Simulation summary

## SrCaMg2Si2 (Pmn21)
r²SCAN results
D<sub>calc</sub>: 2.68 g/cm³
energy above the convex hull of competing phases: 15 meV/atom
cohesive energy E<sub>c</sub>: 3.25 eV per atom

## Ta<sub>4</sub>MoC<sub>5</sub> (I4/m)
r²SCAN results
D<sub>calc</sub>: 13.31 g/cm³
energy above the convex hull of competing phases: 57 meV/atom
cohesive energy E<sub>c</sub>: 8.08 eV per atom
Fermi-level density of states: 0.32 per eV per atom

## La<sub>8</sub>PbC (P-31m)
r²SCAN results
D<sub>calc</sub>: 6.63 g/cm³
cohesive energy E<sub>c</sub>: 4.34 eV per atom
Fermi-level density of states: 1.37 per eV per atom

## ZnSn<sub>2</sub>As<sub>3</sub> (Imm2)
r2SCAN+rVV10 results
D<sub>calc</sub>: 5.53 g/cm³
energy above the convex hull of competing phases: 95 meV/atom
cohesive energy E<sub>c</sub>: 3.07 eV per atom
Fermi-level density of states: 0.19 per eV per atom

## LiFe2Ga4 (I4/mmm)
PBE results
D<sub>calc</sub>: 6.60 g/cm³
energy above the convex hull of competing phases: 43 meV/atom
cohesive energy E<sub>c</sub>: 3.33 eV per atom
Fermi-level density of states: 0.63 per eV per atom

## TaCo2Os (P4/mmm)
r²SCAN results
D<sub>calc</sub>: 15.33 g/cm³
cohesive energy E<sub>c</sub>: 6.51 eV per atom
Fermi-level density of states: 0.49 per eV per atom

## Sc<sub>2</sub>Fe<sub>3</sub>Ir (R-3m)
r²SCAN results
D<sub>calc</sub>: 8.15 g/cm³
energy above the convex hull of competing phases: -20 meV/atom
cohesive energy E<sub>c</sub>: 5.34 eV per atom
Fermi-level density of states: 0.38 per eV per atom

## TlCrTe<sub>2</sub> (P-3m1)
r²SCAN results
D<sub>calc</sub>: 7.30 g/cm³
energy above the convex hull of competing phases: -21 meV/atom
cohesive energy E<sub>c</sub>: 2.97 eV per atom
Fermi-level density of states: 0.14 per eV per atom

## Li2CdTiO4 (I-42m)
r²SCAN results
D<sub>calc</sub>: 4.16 g/cm³
energy above the convex hull of competing phases: 54 meV/atom

## LuFe4P2 (P42/mnm)
r²SCAN results
D<sub>calc</sub>: 8.10 g/cm³
energy above the convex hull of competing phases: 34 meV/atom
cohesive energy E<sub>c</sub>: 4.88 eV per atom
Fermi-level density of states: 0.54 per eV per atom

## Ti<sub>4</sub>H<sub>7</sub> (P-43m)
r²SCAN results
D<sub>calc</sub>: 3.92 g/cm³
energy above the convex hull of competing phases: 1 meV/atom
cohesive energy E<sub>c</sub>: 3.71 eV per atom
Fermi-level density of states: 0.49 per eV per atom

## PbBi<sub>2</sub>Se<sub>4</sub> (R-3m)
PBE results
D<sub>calc</sub>: 7.11 g/cm³
energy above the convex hull of competing phases: 1 meV/atom
cohesive energy E<sub>c</sub>: 3.08 eV per atom

## KAg<sub>3</sub>S<sub>2</sub> (P-3m1)
r2SCAN+rVV10 results
D<sub>calc</sub>: 4.62 g/cm³
cohesive energy E<sub>c</sub>: 3.20 eV per atom

## LuAu<sub>4</sub> (I4/m)
r²SCAN results
D<sub>calc</sub>: 17.25 g/cm³
energy above the convex hull of competing phases: -27 meV/atom
cohesive energy E<sub>c</sub>: 4.22 eV per atom
Fermi-level density of states: 0.27 per eV per atom

## CeMgF6 (Fm-3m)
PBE results
D<sub>calc</sub>: 3.14 g/cm³
energy above the convex hull of competing phases: -17 meV/atom
cohesive energy E<sub>c</sub>: 5.25 eV per atom

## chalcopyrite copper iron disulfide
r²SCAN results
D<sub>calc</sub>: 4.23 g/cm³
energy above the convex hull of competing phases: -82 meV/atom
cohesive energy E<sub>c</sub>: 4.16 eV per atom
measured: density = 4.088 g/cm³ (chalcopyrite)